Crystal & Space group & Case & Theory & Calculated lowest direct band-gap energy E$_{dir}$ [eV] \\
\hline
ScPb$_2$TaO$_6$ & P2$_1$/c & at 6 GPa & B3PW91 & 4.043 \\